Calculated properties

Formula, Space group, System, Functional, Remark, Result
Li4PbO4, Cmcm, "(112) surface, ending in Li over 2 O", r2SCAN meta-GGA, -, E − E_VBM of occupied surface states 0.85 eV; directionally averaged tensile surface stress 0.2 N/m
KYb(BH4)4, C2/c, "(010) surface, ending in 2 H over 2 H, half a plane of H, 2 B and 2 H", r2SCAN meta-GGA, -, E − E_VBM of occupied surface states 0.46 eV; directionally averaged tensile surface stress 0.1 N/m
GeSiO₄, "P3₁21, No. 152", "(011̄1) face, terminated by half a plane of GeO₂, with GeO₂ and Si beneath", r2SCAN meta-GGA, -, E − E_VBM of occupied surface states 1.05 eV; offset of the empty surface band minimum below the bulk CBM 0.50 eV; directionally averaged tensile surface stress 1.3 N/m
BaSrLaBiO6, P-1, "(1-12) surface, ending in O over 2 O and O", r2SCAN meta-GGA, -, E − E_VBM of occupied surface states 0.94 eV; offset of the empty surface band minimum below the bulk CBM 0.29 eV; directionally averaged tensile surface stress -0.1 N/m
SrZnSbF, P4/nmm, "(102) surface, ending in ZnF over Sb", r2SCAN meta-GGA, -, E − E_VBM of occupied surface states 0.24 eV; directionally averaged tensile surface stress 0.8 N/m
SrGaH5, Pnma, "(001) surface, ending in H (out of GaH3) over GaH2 (out of GaH3) and 2 H", r2SCAN meta-GGA, -, E − E_VBM of occupied surface states 0.72 eV; directionally averaged tensile surface stress 0.6 N/m
TiV2O7, Pa-3, "(100) surface, ending in O over V", r2SCAN meta-GGA, -, E − E_VBM of occupied surface states 0.25 eV; directionally averaged tensile surface stress 0.5 N/m
C5H6N3NaO7, P21/m, "(100) surface, ending in 2 H over H2O4", r²SCAN+rVV10, -, E − E_VBM of occupied surface states 0.27 eV; directionally averaged tensile surface stress 0.3 N/m
FeIn(BO₃)₂, "R3̄, No. 148", "(101̄4) face, O-terminated, with O and FeInB₂O₂ beneath", r²SCAN+U, -, E − E_VBM of occupied surface states 0.56 eV; directionally averaged tensile surface stress 2.0 N/m
Ga(NH₃)F₃, "Aem2, No. 39", "(100) face, terminated by half a plane of F, with H₂F beneath", r²SCAN+rVV10, -, E − E_VBM of occupied surface states 0.61 eV; directionally averaged tensile surface stress 0.6 N/m
La₂CrN₄, "Pnma, No. 62", "(101) face, terminated by 2 N, with La beneath", r2SCAN meta-GGA, -, E − E_VBM of occupied surface states 0.20 eV; offset of the empty surface band minimum below the bulk CBM 0.32 eV; directionally averaged tensile surface stress 0.5 N/m
FeI₂, "C2/m, No. 12", "(111̄) face, I-terminated, with Fe beneath", r²SCAN+U+rVV10, -, E − E_VBM of occupied surface states 0.22 eV; directionally averaged tensile surface stress 0.3 N/m
AlCl₃, "C2/m, No. 12", "(010) face, terminated by 2 Cl, with Al beneath", r²SCAN+rVV10, -, E − E_VBM of occupied surface states 0.90 eV; directionally averaged tensile surface stress 0.1 N/m
lithiotantite (LiTa₃O₈), -, "(101) face, terminated by 8 O, with LiTa₃ beneath", r2SCAN meta-GGA, -, E − E_VBM of occupied surface states 0.83 eV; offset of the empty surface band minimum below the bulk CBM 0.29 eV; directionally averaged tensile surface stress -0.8 N/m
MgSn(BO3)2, R-3, "(0001) surface, ending in half a plane of Mg over BO3", r2SCAN meta-GGA, -, E − E_VBM of occupied surface states 0.62 eV; offset of the empty surface band minimum below the bulk CBM 0.24 eV; directionally averaged tensile surface stress -3.4 N/m
Ba₃Y₂Cu₂PtO₁₀, "C2/m, No. 12", "(100) face, YO₂-terminated, with O beneath", r2SCAN meta-GGA, -, E − E_VBM of occupied surface states 0.55 eV; directionally averaged tensile surface stress 0.0 N/m
defect chalcopyrite CdGa2Se4, I-4, "(100) surface, ending in Se over Se and CdGa2", r²SCAN+rVV10, -, E − E_VBM of occupied surface states 0.66 eV; directionally averaged tensile surface stress 0.0 N/m
ZnRhF₆, "R3̄, No. 148", "(0001) face, terminated by half a plane of Zn, with 3 F beneath", r2SCAN meta-GGA, -, E − E_VBM of occupied surface states 0.12 eV; directionally averaged tensile surface stress -1.1 N/m
FeAsS, "P2₁/c, No. 14", "(010) face, AsS-terminated, with Fe beneath", r2SCAN meta-GGA, -, E − E_VBM of occupied surface states 0.52 eV; directionally averaged tensile surface stress 0.4 N/m
Mn₄B₂S₆O₂₅, "P3̄, No. 147", "(0001) face, Mn-terminated, with 3 O beneath", r²SCAN+U, -, E − E_VBM of occupied surface states 0.19 eV; offset of the empty surface band minimum below the bulk CBM 1.60 eV; directionally averaged tensile surface stress -0.4 N/m
Pr2O2Te, I4/mmm, "(103) surface, ending in O over Pr2Te", r2SCAN meta-GGA, 4f levels left out, E − E_VBM of occupied surface states 0.58 eV; directionally averaged tensile surface stress 1.5 N/m
MgCd₂O₃, "Cmc2₁, No. 36", "(100) face, Cd-terminated, with O beneath", r2SCAN meta-GGA, -, E − E_VBM of occupied surface states 0.12 eV; directionally averaged tensile surface stress 0.0 N/m
CuPO₃F, "P1̄, No. 2", "(010) face, terminated by half a plane of O, with CuO, F, P, O, half a plane of O and F beneath", r2SCAN meta-GGA, -, E − E_VBM of occupied surface states 0.10 eV; directionally averaged tensile surface stress 0.6 N/m
Ba₃(BO₃)₂, "R3̄c, No. 167", "(011̄2) face, O-terminated, with Ba beneath", r2SCAN meta-GGA, -, E − E_VBM of occupied surface states 0.52 eV; directionally averaged tensile surface stress 0.3 N/m